When HfTiSe4 [C2/c] is calculated with SCAN+rVV10, the volume of the unit cell is 566.9 Å³ and the number of formula units Z is 4.
When marcasite FeS2 is calculated with PET-OMat-S (machine-learned potential), the volume of the unit cell (Z = 2) is 81.39 Å³.
We ran DFT (r2SCAN) on CuCdZn5Se7 [R3m] and found that its volume of the unit cell (hexagonal axes) is 971.5 Å³ and its number of formula units Z is 3.
When B1 PbTe is calculated with r2SCAN+rVV10, the volume of the unit cell (Z = 4) is 273.5 Å³.
We ran PET-OMat-S (machine-learned potential) on Hf2IrRhCo2Ga2 [P-4m2] and found that its volume of the unit cell is 119.3 Å³ and its number of atoms in the cell is 8.
When Co4Hf4Si7 [I4/mmm] is calculated with DFT (r2SCAN), the volume of the unit cell is 815.0 Å³ and the number of atoms in the cell is 60.
When La2Cr4SiGe3C2 [I4mm] is calculated with MACE-MPA-0 (machine-learned potential), the volume of the unit cell (24 atoms) is 366.5 Å³.
When Sc2Te3 [C2/m] is calculated with r2SCAN+rVV10, the volume of the unit cell is 593.2 Å³ and the number of atoms in the cell is 20.
We ran PET-OMat-S (machine-learned potential) on HfNb [Fd-3m] and found that its volume of the unit cell (Z = 8) is 320.9 Å³.
We ran DFT (r2SCAN) on Na2AgTiF8 [Cmmm] and found that its volume of the unit cell (24 atoms) is 332.9 Å³ and its volume per atom is 13.87 Å³.
We ran PET-OMat-S (machine-learned potential) on MgHg4Se4Te [I-4m2] and found that its volume of the unit cell (20 atoms) is 622.9 Å³.
When Pd2USe4 [I4_1/a] is calculated with DFT (r2SCAN), the volume of the unit cell (Z = 4) is 630.3 Å³.
When In4PAs3 [R3m] is calculated with PBE+D3, the volume of the unit cell (hexagonal axes) is 681.3 Å³, the number of atoms in the cell is 24 and the volume per atom is 28.39 Å³.
We ran DFT (PBEsol) on Sc2Se2S [Immm] and found that its volume of the unit cell (Z = 2) is 222.3 Å³ and its volume per atom is 22.23 Å³.
When Ba2SnBi2 [P4/mbm] is calculated with PET-OMAD-S (machine-learned potential), the volume of the unit cell is 366.5 Å³, the number of formula units Z is 2 and the volume per atom is 36.65 Å³.
We ran r2SCAN+rVV10 on LiBaHTe [P3m1] and found that its volume of the unit cell is 93.72 Å³ and its number of formula units Z is 1.